According to r²SCAN, Hf3Pd3Sb4 (I-43d) has an average Bader volume of Hf of 15.3 Å³, an average Bader volume of Pd of 20.2 Å³ and an average Bader volume of Sb of 24.9 Å³.
According to r2SCAN+rVV10 with HSE06 band edges, the Te vacancy in ordered MgTe0.75S0.25 (Pmn21) (site 2a: 0 0.16 0.61) (remark: further charges may be stable) has a transition level ε(0/2+) measured from the VBM of 1.88 eV, a transition level ε(0/2+) measured down from the CBM of 1.46 eV, a transition level ε(-/0) measured from the VBM of 2.95 eV and a transition level ε(-/0) measured down from the CBM of 0.39 eV.
According to LDA, Pt substituting for Mg (3-fold site) in Mg3BN3 (P63/mmc) (1 in 24) (remark: doubtful: it includes the strain energy of another functional's geometry) has a substitutional energy of 3.99 eV.
According to GGA-PBEsol, Cu3Al (P63/mmc) (-2.25% isotropic strain within the (10-10) plane) has a volume per atom of 11.7 Å³ per atom.
According to r2SCAN+rVV10, KTe2F9 (P-1) has a Pugh ratio (K/G) of 2.15, a P-wave velocity V_P of 3.10 km s⁻¹, a transverse speed of sound of 1.66 km s⁻¹, an average speed of sound of 1.86 km s⁻¹, a Debye temperature (Θ_D) of 223 K and a minimum lattice thermal conductivity κ_min of 0.58 W/(m K).
According to GGA-PBEsol, the (010) face of CrB-type LaGa (Cmcm) has a specific surface energy of 0.61 J/m^2.
According to r²SCAN, La2MoO6 (I-42m) has an energy above hull (E_hull) of 84 meV/atom, an atomization energy per atom of 6.49 eV per atom and a mass density of 5.23 g/cm3.
At the r²SCAN level, NaNiPu2S4 (Cmcm) shows a ΔE_f of -1.66 eV per atom.
At the r²SCAN level, KSn4Se8 (R-3m) shows a magnetization M of 0.00 μ_B/atom.
At the r2SCAN+rVV10 level, AgGaSnSe4 (I-4) shows a √⟨u_c²⟩ of Se at 298 K of 0.124 Å and a 298 K rms displacement ⟨u_⊥c²⟩^(1/2) of selenium atoms of 0.123 Å.
According to r2SCAN+rVV10, K3Ce2TmS6 (C2/m) has a volume per atom of 26.8 Å³ per atom.
According to r²SCAN, Mg2Zn2In (Cmmm) has a V_zz at the Mg nucleus of 0.08 ×10²¹ V/m², an EFG asymmetry (Mg) of 0.75, a magnitude of C_Q(Mg) of 0.370 MHz, a position of the highest-frequency peak in the magnesium NQR spectrum of 0.102 MHz, a V_zz at the Zn nucleus of 5.12 ×10²¹ V/m² and an EFG asymmetry (Zn) of 0.53.
According to r²SCAN, BaGeF6 (R-3) has an average Bader volume of Ba of 22.9 Å³, an average Bader volume of Ge of 5.4 Å³ and an average Bader volume of F of 13.5 Å³.
According to HSE06+SOC, holes in CaP3 (P-1) has a maximum PF/τ at 300 K of 5.4 ×10¹⁰ W/(m K² s), a maximum PF/τ at 600 K of 18 ×10¹⁰ W/(m K² s) and a maximum PF/τ at 900 K of 31 ×10¹⁰ W/(m K² s).
According to mTASK, ordered Mg0.5Zn0.5Se (I-42d) has a hole effective mass (harmonic mean over directions) of 0.526 m0.
According to r2SCAN+rVV10, BOS (P1) has a VB1–VB2 splitting of 2.86 eV.
According to r2SCAN+rVV10, Rb2S5 (P212121) (temperature: 300 K) has a κ_ph of 0.44 W/(m K), a κ_L (isotopically pure) of 0.44 W/(m K), a lattice contribution to the thermal conductivity with 100 nm grains of 0.40 W/(m K), a lattice thermal diffusivity of 0.32 mm²/s, a volumetric heat capacity at constant volume of 1.37 MJ/(m³ K) and an anharmonic linewidth/frequency (heat-capacity-weighted, %) of 6.8.
According to r²SCAN, Sc3CoGa5 (Amm2) has a ρλ along the worst axis of 73.6 ×10⁻¹⁶ Ω m².
According to HSE, CsAsCl6 (F-43m) has a calculated minimum vertical band gap of 2.554 eV, a G_H of 1.54 GPa, a Hill Young's modulus E_H of 4.15 GPa, a c11 of 5.63 GPa, a c12 of 3.90 GPa and a c44 of 2.27 GPa.
According to MS-B86bl, B2 VFe (remark: doubtful) has a magnetization M of 0.39 μ_B/atom. In the lab, it shows a saturation moment per atom of 0.49 μB (CuZn type, 0 K, ordered state).
At the HSE06+SOC level, the junction between Ga0.625Al0.375N and Al0.75In0.25N (substrate: GaN(0001)) shows a calculated band gap E_g of Ga0.625Al0.375N of 3.88 eV and a calculated band gap E_g of Al0.75In0.25N of 3.57 eV.
According to r²SCAN, Ba8Sr6Pt (R-3) (remark: metallic, and in good metals electrons carry most of the heat) has a Pugh ratio (K/G) of 1.90, a P-wave velocity V_P of 2.33 km s⁻¹, a transverse speed of sound of 1.30 km s⁻¹, an average speed of sound of 1.44 km s⁻¹, a Debye temperature (Θ_D) of 110 K and a minimum lattice thermal conductivity κ_min of 0.18 W/(m K).
At the r²SCAN level, SrGa2S4 (Fddd) shows a bulk elastic modulus of 43 GPa.
According to r²SCAN, Li3Rh2Al4 (P-3m1) has a volume per atom of 13.7 Å³ per atom.
At the HSE level, SrCuH2F8 (P-1) shows a calculated smallest direct gap of 2.49 eV.
According to r2SCAN+rVV10, amorphous Zr69Hf24Al7 oxynitride with 50% N (remark: a learned potential made the glass) has an average Al Born effective charge Z* of 2.90 e, an average Hf Born effective charge Z* of 4.79 e, an average N Born effective charge Z* of -3.41 e, an average O Born effective charge Z* of -2.73 e and an average Zr Born effective charge Z* of 5.04 e.
According to r2SCAN+rVV10, glassy Ge0.35Sb0.21Se0.44 (remark: a learned potential made the glass) has a ρ of 5.01 g/cm3.
According to HSE, BaWO4 (Cmcm) (remark: doubtful: it includes the strain energy of another functional's geometry) has a ΔE_f of -2.57 eV per atom. Experiment gives BaWO4 (I41/a) a formation enthalpy of -402 kcal/mol (298 K).
According to r²SCAN, LaYMg2Ag4 (R-3m) has a C_abs/V of a small sphere in water (400–700 nm) of 30 μm²/μm³ and a C_abs/V of a small sphere in water (700–1350 nm) of 6.6 μm²/μm³.
At the r2SCAN+rVV10 level, CoFeS2 (Aem2) shows a magnetization M of 0.00 μ_B/atom.
According to PBEsol+DMFT, RuPtNi2Al2 (P4mm) has a largest screened d-shell local moment in the paramagnetic phase of 0.244 Bohr magnetons, a largest instantaneous d-shell magnetic moment of 1.526 Bohr magnetons and a quasiparticle mass enhancement of 1.222.
At the r²SCAN level, Tl5AlO4 (P21/c) shows an elastic shear modulus of 7 GPa and a modulus of elasticity of 18 GPa.